Simulation summary

At the r²SCAN level, an In(Pt) center in B20 AlPt (1 out of 16) shows a substitutional energy of 2.89 eV.
According to r²SCAN+rVV10, a FeRh(110)/SiC(110) (F-43m) junction has a minimum interfacial distance of 1.96 Å and an interfacial dipole shift of -0.607 eV.
At the optPBE-vdW level, Bi3Ga5InP3 (space group P3m1) shows a V/N of 28.2 Å³/atom.
At the r²SCAN+U+rVV10 level, C8H16Mn3N6O16 (space group P-1) shows a Curie-Weiss temperature θCW of -6.7 K.
At the r²SCAN+SOC level, holes in BiAl2Se4 (space group P4/nnc) shows a largest ratio of power factor to scattering time at 300 K of 13 ×10¹⁰ W/(m K² s), a largest ratio of power factor to scattering time at 600 K of 17 ×10¹⁰ W/(m K² s) and a largest ratio of power factor to scattering time at 900 K of 18 ×10¹⁰ W/(m K² s).
At the r²SCAN level, As4Ni3PdZr3 (space group Pm) shows a V/N of 16.6 Å³/atom.
According to r²SCAN, InRuSc2 (space group P4/mmm) has a SC transition temperature (mu star = 0.10) of 0.00 K and a SC transition temperature (mu star = 0.16) of 0.00 K.
According to r²SCAN+rVV10, MgPTe3 (space group C2/m) has a dE_g/dP of -91.7 meV/GPa, a theoretical band gap volume deformation potential of 1.89 eV, a theoretical V(∂Eg^dir/∂V) of 1.28 eV and a hydrostatic bulk modulus of 20.6 GPa.
At the r²SCAN level, BIrRu2Zr (space group P4/mmm) (remark: metallic, and in good metals electrons carry most of the heat) shows a K/μ of 1.62, a vl of 6.37 km s⁻¹, a transverse acoustic velocity of 3.71 km s⁻¹, an average elastic wave velocity vm of 4.11 km s⁻¹, a θ_Debye of 510 K and an amorphous limit of the lattice thermal conductivity of 1.3 W/mK.
According to HSE, Au2Y2Zn (space group Cmmm) has a N(E) within ~0.2 eV of EF of 0.521 states/eV per atom.
According to TM, Ca2CoPt3 (space group C2/m) has a V/N of 17.6 Å³/atom.
According to r²SCAN+rVV10, CaBi2 (space group Cmcm) has a lowest Drude plasma frequency in any crystal direction of 1.84 eV, a max. eigenvalue of the ωp tensor of 5.97 eV, a plasma frequency along the a axis of 5.87 eV, a plasma frequency ωp along b of 1.84 eV, an ωp,c of 5.97 eV and a root-mean-square Fermi speed ⟨v_F²⟩^(1/2) of 9.76 10⁵ m/s.
At the r²SCAN level, Ag2Ba6In (space group Immm) shows a G of 9.3 GPa, an E of 23.2 GPa, a ν of 0.25, a ρ of 4.79 g/cm^3, a hydrostatic bulk modulus of 15.3 GPa and a universal anisotropy index A^U of 0.09.
According to r²SCAN+rVV10, amorphous AlHfSiON (29 at.% Al, 9.1 at.% Hf, 3.3 at.% Si, 38.6 at.% O and 19.9 at.% N) (remark: a learned potential made the glass) has a mass density of 5.00 g/cm^3.
At the r²SCAN+rVV10 level, indium arsenide (InAs) (space group P42/mnm) shows an absolute value of the nuclear quadrupole coupling constant of arsenic of 6.86 MHz and a highest As NQR frequency of 3.69 MHz.
According to r²SCAN+rVV10 with HSE06 band edges, P63/mmc GaS(0001) on Fm-3m PbSe(100) has a VBO (GaS − PbSe) of -1.60 eV.
At the HSE level, Ba6Ni3Sc2IrO18 (space group R-3m) shows a theoretical minimum direct band gap of 1.95 eV, a ρ of 6.66 g/cm^3 and an energy relative to the most stable decomposition products of -4 meV atom⁻¹.
At the r²SCAN level, BeCN2 (space group I-42d) shows a G of 55.3 GPa, an E of 143 GPa, a ν of 0.29, a ρ of 2.16 g/cm^3, a hydrostatic bulk modulus of 89.1 GPa and a universal anisotropy index A^U of 1.3.
According to r²SCAN+rVV10, CsPuSe3Tl (space group P21/m) has a formation energy relative to the convex hull of 26 meV atom⁻¹, a cohesive energy of 3.82 eV atom⁻¹ and a ρ of 6.89 g/cm^3.
At the HSE level, CaCu2Ge2Sc (space group P-3m1) (remark: doubtful: it includes the strain energy of another functional's geometry) shows an enthalpy of formation of -0.60 eV atom⁻¹.
At the r²SCAN level, MgPd4Zn2Ga (space group P4/mmm) shows a C11 of 200 GPa, a C12 of 103 GPa, a C13 of 133 GPa, a C33 of 153 GPa, a C44 of 75.6 GPa and a C66 of 58.3 GPa.
According to HSE, Cl6PdSr (space group R-3) has a K0 of 21 GPa.
At the r²SCAN+SOC level, In2SnTe4 (space group I-4) (remark: The undoped crystal's own electrons and holes change the coefficient by 10 μV/K or more up to 10¹⁹ per cm³ at 600 K and up to 10¹⁹ at 900 K, and the second set's often at heavier doping and lower temperature too. Those values, of which some even have their sign reversed, hang on the gap, and on giving electrons and holes the same relaxation time. r2SCAN usually makes a gap too narrow. HSE06 gives these bands a gap of 0.66 eV) shows a σ/τ at zero doping and T = 300 K of 0.00061 ×10¹⁸ per Ω m s, a σ/τ at zero doping and T = 600 K of 0.11 ×10¹⁸ per Ω m s and a σ/τ at zero doping and T = 900 K of 0.74 ×10¹⁸ per Ω m s.
According to r²SCAN+rVV10, S7Sb2Ta2 (space group Imm2) (for T = 600 K) has a κph ∥ a of 2.9 W/mK, a phonon thermal conductivity along b of 1.0 W/mK and a lattice thermal conductivity along the c axis of 0.45 W/mK.
At the r²SCAN+SOC level, conduction-band electrons in AsNaSr (space group P-62m) shows a 600 K Seebeck coefficient when doped to 1e+18 carriers per cubic centimeter of -372 μV K⁻¹, a 600 K Seebeck coefficient when doped to 1e+19 carriers per cubic centimeter of -193 μV K⁻¹ and a 600 K Seebeck coefficient when doped to 1e+20 carriers per cubic centimeter of -100 μV K⁻¹.
According to r²SCAN+rVV10 with HSE06 band edges, I4/mmm Ba2ZrS4(110) on Fd-3m La2Hf2O7(110) has a VBO (Ba2ZrS4 − La2Hf2O7) of 1.75 eV and a CBO (Ba2ZrS4 − La2Hf2O7) of -2.79 eV.
According to WC, Ge2HfNi (space group Pmn21) ((100) in-plane biaxial strain of -1.5%) has a N(E) within ~0.2 eV of EF of 0.397 states/eV per atom.
At the SevenNet-0 (machine-learned potential) level, CdLaAu2Zn2 (space group P-3m1) (+0.75% uniaxial strain along [11-20]) shows a strain energy per atom of 0.195 meV atom⁻¹ and a uniaxial stress (+ tensile, − compressive) of 0.400 GPa.
At the r²SCAN level, Ga2MgNi2 (space group P4/mbm) shows a Drude plasma energy ħΩ_p of 4.71 eV, a vF,rms of 6.49 ×10⁵ m/s, a ρ0λ product of 15.2 ×10⁻¹⁶ Ω m², a lowest free-carrier plasma energy of 4.42 eV, a maximum plasma frequency of 5.24 eV and a product of resistivity and electron mean free path along the most favourable axis of 11.7 ×10⁻¹⁶ Ω m².
According to r²SCAN, TaV4Ga3 (space group Immm) has a 4p-projected electron count per Ga site in the occupied bands of 2.4 and a centre of gravity of the occupied Ga 4p states with respect to the Fermi energy of -3.47 eV.
According to r²SCAN, Zr6RhPt (space group I4/mmm) has a R at λ = 450 nm of 55 %, a R at λ = 550 nm of 63 %, a R at λ = 633 nm of 67 % and a R at λ = 650 nm of 67 %.
At the r²SCAN level, a nearest-neighbor P(Si)–Sb(Si) pair in zinc-blende Si0.5Ge0.5 (ordered arrangement of the alloy atoms) (remark: P_Si(+1) can rearrange into a lower defect) shows a binding energy for P(Si)^+ + Sb(Si)^+ ⇌ (P(Si)-Sb(Si))^2+ (> 0 is attractive) of -0.27 eV.